DFT (r2SCAN) run on ordered In0.25Al0.75P0.75Sb0.25 (space group Pmm2) finished: mean electron effective mass = 0.30 m_e
PBEsol+D3(BJ) run on B4SbAsP2 (space group Pm), 2 + 2 superlattice (remark: doubtful: the gap is so narrow that the bands may be inverted) finished: mean electron effective mass = 0.31 m_e
r²SCAN+D3(BJ) run on Bi3ScSe3Te3 (space group R3m) finished: mean electron effective mass = 0.27 m_e
r²SCAN+rVV10 run on C17H10Br2O4S (space group P-1) finished: mean electron effective mass = 7.10 m_e
r²SCAN+rVV10 run on NaSr2AlAs3 (sodium strontium aluminum arsenide) (space group C2/m) finished: mean electron effective mass = 0.42 m_e
r²SCAN+rVV10 run on Cs2KCl3 (cesium potassium chloride) (space group P-3m1) finished: mean electron effective mass = 0.43 m_e
DFT (r2SCAN) run on PbAl2GeO6 (space group C2/c) finished: mean electron effective mass = 1.40 m_e
MS0 run on HgZn2Se2Te (space group P3m1) (remark: doubtful: the gap is so narrow that the bands may be inverted) finished: mean electron effective mass = 0.03 m_e